Computed values

1. Y2Rh2Pd [P4/mbm]: r²SCAN density of states at the Fermi level 0.35 per eV per atom
2. Al0.3125Ga0.6875N/In0.125Ga0.875N grown on Mg0.0625Zn0.9375O(0001): HSE06+SOC conduction-band offset (second layer minus the first layer) -0.621 eV, theoretical Eg(first layer) 3.548 eV, theoretical Eg(second layer) 2.683 eV
3. VBO4 [I-4]: HSE theoretical min. direct gap 4.50 eV
4. Ag3RuCl8 [C222]: r²SCAN+rVV10 formation energy -0.7 eV/atom
5. VW [Pm-3m]: optB88-vdW formation energy -0.1 eV/atom
6. Y1.8Sc0.2Si2O7 [C2/m], statistically disordered mixed crystal: HSE bandgap calculated with spin–orbit coupling (SOC) 6.61 eV, theoretical band-gap bowing 0.06 eV
7. NiHfAs2 [P4/nmm], (100) surface plane, 9.5 Å thick film: HSE (remark: doubtful: it includes the strain energy of another functional's geometry) E_surf 1.4 J/m2
8. filled skutterudite UFe4P12: r²SCAN theoretical Eg 0.4 eV [observed: band gap 0.05 eV (filled skutterudite, single crystal, transport gap from exp(Eg/2kT) fit, resistivity vs temperature)]